AgNiF6 [P21/c] | r2SCAN+U | phonon free energy at 50 K 52 meV atom⁻¹ | phonon free energy at 100 K 50 meV atom⁻¹ | phonon free energy at 200 K 39 meV atom⁻¹ | phonon free energy at 298 K 19 meV atom⁻¹ | phonon free energy at 600 K -81 meV atom⁻¹ | phonon free energy at 1000 K -270 meV atom⁻¹
Sr₃AsN [#62] | r2SCAN+rVV10 | phonon free energy at 50 K 29 meV atom⁻¹ | phonon free energy at 100 K 23 meV atom⁻¹ | phonon free energy at 200 K 1 meV atom⁻¹ | phonon free energy at 298 K -33 meV atom⁻¹ | phonon free energy at 600 K -178 meV atom⁻¹ | phonon free energy at 1000 K -431 meV atom⁻¹
beta-niobium(V) oxynitride | r²SCAN | phonon free energy at 50 K 78 meV atom⁻¹ | phonon free energy at 100 K 77 meV atom⁻¹ | phonon free energy at 200 K 72 meV atom⁻¹ | phonon free energy at 298 K 60 meV atom⁻¹ | phonon free energy at 600 K -11 meV atom⁻¹ | phonon free energy at 1000 K -159 meV atom⁻¹
layered double perovskite SnCuLa₂O₆ | r²SCAN | phonon free energy at 50 K 55 meV atom⁻¹ | phonon free energy at 100 K 53 meV atom⁻¹ | phonon free energy at 200 K 42 meV atom⁻¹ | phonon free energy at 298 K 22 meV atom⁻¹ | phonon free energy at 600 K -77 meV atom⁻¹ | phonon free energy at 1000 K -265 meV atom⁻¹
RhTiAs [#62] | r²SCAN | phonon free energy at 50 K 35 meV atom⁻¹ | phonon free energy at 100 K 33 meV atom⁻¹ | phonon free energy at 200 K 17 meV atom⁻¹ | phonon free energy at 298 K -9 meV atom⁻¹ | phonon free energy at 600 K -131 meV atom⁻¹ | phonon free energy at 1000 K -351 meV atom⁻¹
beta-potassium silyl | r²SCAN | phonon free energy at 50 K 132 meV atom⁻¹ | phonon free energy at 100 K 129 meV atom⁻¹ | phonon free energy at 200 K 118 meV atom⁻¹ | phonon free energy at 298 K 101 meV atom⁻¹ | phonon free energy at 600 K 22 meV atom⁻¹ | phonon free energy at 1000 K -128 meV atom⁻¹
alpha-PbO [P4/nmm] | r2SCAN+rVV10 | phonon free energy at 50 K 40 meV atom⁻¹ | phonon free energy at 100 K 35 meV atom⁻¹ | phonon free energy at 200 K 15 meV atom⁻¹ | phonon free energy at 298 K -14 meV atom⁻¹ | phonon free energy at 600 K -145 meV atom⁻¹ | phonon free energy at 1000 K -376 meV atom⁻¹
Ni₃CuO₄ [#65] | r2SCAN+U | phonon free energy at 50 K 58 meV atom⁻¹ | phonon free energy at 100 K 57 meV atom⁻¹ | phonon free energy at 200 K 49 meV atom⁻¹ | phonon free energy at 298 K 32 meV atom⁻¹ | phonon free energy at 600 K -56 meV atom⁻¹ | phonon free energy at 1000 K -230 meV atom⁻¹
Na₃YC₃O₉ [#40] | r²SCAN | phonon free energy at 50 K 97 meV atom⁻¹ | phonon free energy at 100 K 95 meV atom⁻¹ | phonon free energy at 200 K 86 meV atom⁻¹ | phonon free energy at 298 K 70 meV atom⁻¹ | phonon free energy at 600 K -11 meV atom⁻¹ | phonon free energy at 1000 K -168 meV atom⁻¹
Ba3In2(PO4)4 [P21/c] | r²SCAN | phonon free energy at 50 K 82 meV atom⁻¹ | phonon free energy at 100 K 80 meV atom⁻¹ | phonon free energy at 200 K 69 meV atom⁻¹ | phonon free energy at 298 K 52 meV atom⁻¹ | phonon free energy at 600 K -34 meV atom⁻¹ | phonon free energy at 1000 K -201 meV atom⁻¹
BaGaAlS4 [P4/nbm] | r2SCAN+rVV10 | phonon free energy at 50 K 42 meV atom⁻¹ | phonon free energy at 100 K 38 meV atom⁻¹ | phonon free energy at 200 K 22 meV atom⁻¹ | phonon free energy at 298 K -4 meV atom⁻¹ | phonon free energy at 600 K -124 meV atom⁻¹ | phonon free energy at 1000 K -341 meV atom⁻¹
TiCu₄Te₄ [#121] | r²SCAN | phonon free energy at 50 K 25 meV atom⁻¹ | phonon free energy at 100 K 19 meV atom⁻¹ | phonon free energy at 200 K -5 meV atom⁻¹ | phonon free energy at 298 K -40 meV atom⁻¹ | phonon free energy at 600 K -192 meV atom⁻¹ | phonon free energy at 1000 K -453 meV atom⁻¹